{"formula": "cubic Zn3Mn5O8", "sg": "I-43m", "xc": "r2SCANh", "unit cell volume (Z = 4) [Å³]": 801.3}
{"formula": "monoclinic Zn2NiF6", "sg": "C2/m", "xc": "r2SCAN+U", "unit cell volume (Z = 2) [Å³]": 216.5}
{"formula": "tetragonal Hf2MnIr2NiAl2", "sg": "P-4m2", "xc": "HSE", "conventional cell volume [Å³]": 118.0, "number of formula units Z": 1, "volume per atom [Å³]": 14.75}
{"formula": "NbRu2Al", "sg": "Fm-3m", "xc": "r²SCAN", "unit cell volume (Z = 4) [Å³]": 233.9}
{"formula": "InGa3P4", "sg": "P3m1", "xc": "DFT-LDA", "unit cell volume [Å³]": 167.6, "number of formula units Z": 1}
{"formula": "hexagonal PtCu3", "sg": "P-6m2", "xc": "GGA-PBEsol", "unit cell volume [Å³]": 50.20, "number of formula units Z": 1}
{"formula": "Ba2ZnIn3", "sg": "Cm", "xc": "GGA-PBEsol", "cell volume V (Z = 2) [Å³]": 354.6}
{"formula": "orthorhombic KTaO3", "sg": "Amm2", "xc": "GGA-PBEsol", "conventional cell volume (Z = 2) [Å³]": 127.0}
{"formula": "rhombohedral GeSn3S7Te", "sg": "R3m", "xc": "SevenNet-0 (machine-learned potential)", "conventional cell volume (hexagonal axes) [Å³]": 883.1, "number of formula units Z": 3}
{"formula": "NaSrBiF6", "sg": "P3", "xc": "HSE", "cell volume V [Å³]": 126.6, "number of formula units Z": 1}
{"formula": "hexagonal Cs2Na", "sg": "P6_3/mmc", "xc": "r2SCAN+rVV10", "volume of the unit cell [Å³]": 539.6, "number of formula units Z": 2}
{"formula": "RbCdPuSe3", "sg": "Cmcm", "xc": "r2SCAN+rVV10", "volume of the unit cell [Å³]": 729.1, "number of atoms in the cell": 24}